Computed values

| compound | symmetry | functional | volume of the unit cell (Z = 1) [Å³] | volume per atom [Å³] |
|---|---|---|---|---|
| tetragonal CaNi4AsP2 | P4/mmm, No. 123 | AM05 | 108.2 | 13.52 |